According to DFT-PBEsol, the sodium indium rhodium chloride Na2InRhCl6 (space group R3) has a net spin moment of 0.20 μB per atom.
At the DFT-r2SCAN level, Mg5TiAu6 intermetallic (space group Immm) shows a net spin moment of 0.04 μB per atom.